Simulation summary

## Ba2Pd4AgSn3 (P-4m2), 119Sn Mössbauer spectrum
r2SCAN results
site-averaged isomer shift δIS (CaSnO3 or SnO2 reference): 1.93 mm/s

## intermetallic MoSn2 (P6222), 119Sn Mössbauer resonance
r2SCAN results
site-averaged isomer shift δIS (CaSnO3 or SnO2 reference): 1.97 mm/s